Computed values

r2SCAN meta-GGA predicts that Ni2Pt9In (P4/mmm) has an E_form of -0.19 eV per atom.
r2SCAN meta-GGA predicts that hexagonal CoNiP (P-62m) has an E_form of -0.42 eV per atom.
DFT-LDA predicts that perovskite ScSmO3 has an E_form of -3.87 eV per atom.
r2SCAN meta-GGA predicts that the iron cobalt silicide Fe3Co3Si2 (Pmmm, no. 47) has an E_form of -0.32 eV per atom.
r2SCAN+rVV10 gives the cesium bismuth beryllium sulfide CsBiBeS3 (P21/m, no. 11) an E_form of -0.98 eV per atom.
r2SCAN meta-GGA gives Sc3LaAs2P2 (Cmm2, no. 35) (2/2 SL) an E_form of -1.62 eV per atom.
r2SCAN meta-GGA predicts that Li3Hf2TaIr2PtGa2Si (Cm) has an E_form of -0.80 eV per atom.
r2SCAN meta-GGA predicts that the scandium fluoride ScF3 (P6/mmm, no. 191) has an E_form of -4.25 eV per atom. Experiment gives ScF3 (ReO3 type, Pm-3m) a formation enthalpy of -1585.3 kJ/mol (298 K).